Crystal	Space group	Functional	Onset of direct absorption at 10 per μm [eV]	Efficiency of an ideal solar cell 0.5 μm thick by direct absorption [%]
C20H18Br4Cl2I2N2O2	P-1, No. 2	r2SCAN+rVV10 shifted to the HSE06 gap	1.81	17.1